Simulation summary

DFT (LDA) run on CSi3 (space group P-4m2, No. 115) finished: volume of the unit cell = 57.93 Å³, number of formula units Z = 1, volume per atom = 14.48 Å³
DFT-PBE run on Sb4GaVO10 (space group Cm, No. 8) finished: unit cell volume = 494.4 Å³, number of atoms in the cell = 32
DFT-r2SCAN run on Hf4CN (space group I4_1md, No. 109) finished: cell volume V (Z = 4) = 379.7 Å³
DFT-PBE run on KLaSn2O6 (space group P4/mmm, No. 123) finished: unit cell volume (10 atoms) = 138.5 Å³
DFT-HSE06 run on ZrTi3Ge4O12 (space group I4mm, No. 107) finished: volume of the conventional unit cell = 524.8 Å³, number of formula units Z = 2, volume per atom = 13.12 Å³
SevenNet-0 (machine-learned potential) run on LuNbO4 (space group Pban, No. 50) finished: conventional cell volume (12 atoms) = 142.9 Å³, volume per atom = 11.91 Å³
DFT-PBEsol run on Al6AsP5 (space group R3, No. 146) finished: volume of the unit cell (hexagonal axes, 36 atoms) = 750.6 Å³
MACE-MPA-0 (machine-learned potential) run on ScVGa2 (space group Pmmm, No. 47) finished: conventional cell volume = 65.16 Å³, number of formula units Z = 1
EAM (force field) run on W4Ag (space group Fmmm, No. 69) finished: unit cell volume (Z = 4) = 328.5 Å³
BEEF-vdW run on Sb3SeS (space group Cmcm, No. 63) finished: cell volume V = 573.5 Å³, number of atoms in the cell = 20, volume per atom = 28.68 Å³
DFT-r2SCAN run on Be4B (space group P4/nmm, No. 129) finished: volume of the conventional unit cell (Z = 2) = 78.50 Å³
DFT-r2SCAN run on ScMnSi (space group P-62m) finished: volume of the unit cell (Z = 3) = 148.3 Å³
PET-OMAD-S (machine-learned potential) run on Ge2Si7C (space group R3m, No. 160) finished: unit cell volume (hexagonal axes, Z = 3) = 552.1 Å³
DFT (LDA) run on NbNi6Ge (space group P-6m2, No. 187) finished: volume of the unit cell = 89.66 Å³, number of formula units Z = 1
r2SCAN+rVV10 run on spinel CdIn2Se4 finished: unit cell volume (Z = 8) = 1476 Å³, volume per atom = 26.35 Å³
DFT-r2SCAN run on Cu5TeS3 (space group R3m, No. 160) finished: conventional cell volume (hexagonal axes, 27 atoms) = 478.4 Å³
r2SCAN+rVV10 run on CsAuF3 (space group I4/mcm, No. 140) finished: cell volume V = 382.0 Å³, number of atoms in the cell = 20, volume per atom = 19.10 Å³
TM run on half-Heusler ScPtSb finished: unit cell volume (12 atoms) = 252.1 Å³
rSCAN run on GaAlAs2 (space group Pmc2_1, No. 26) (remark: doubtful: the cell isn't fully relaxed) finished: unit cell volume = 182.8 Å³, number of formula units Z = 2
EAM (force field) run on PdCu2Al (space group P4/mmm, No. 123) (remark: doubtful: it relaxed to a cell whose proportions differ from the given one's by over 8%) finished: volume of the conventional unit cell (4 atoms) = 55.94 Å³
DFT-PBEsol run on SmBiW2O9 (space group Pnma, No. 62) finished: cell volume (52 atoms) = 729.0 Å³, volume per atom = 14.02 Å³
DFT (LDA) run on Hf (space group P6/mmm) (remark: doubtful) finished: unit cell volume (3 atoms) = 61.89 Å³, volume per atom = 20.63 Å³
r2SCAN+rVV10 run on Ag2TcCl6 (space group R-3) finished: conventional cell volume (hexagonal axes) = 606.1 Å³, number of atoms in the cell = 27, volume per atom = 22.45 Å³
PET-MAD-S 1.6 (machine-learned potential) run on ZrSi4CGe4 (space group Cm, No. 8) finished: unit cell volume (20 atoms) = 393.9 Å³